Calculated properties

a CuSb6O8(SO4)2(001) slab (P-1, No. 2) (top layer O, then O and S, from the bulk band edges) was studied in r2SCAN+rVV10, where its surface EA equals 5.79 eV. Within HSE03, an InGa2BAs4(010) slab (Cm, No. 8) (5.9 Å slab) is found to have a surface EA of 4.83 eV. A (110)-oriented surface of K2NiF6 (potassium hexafluoronickelate) (Fm-3m, No. 225) (8.6 Å slab) was studied in DFT (r2SCAN), where its surface EA equals 6.39 eV. Within hybrid DFT (HSE06), a monoclinic bismuth(III) oxide(11-1) slab (top layer O, then Bi, Bi, O and BiO2, from the bulk band edges) is found to have a surface EA of 2.23 eV.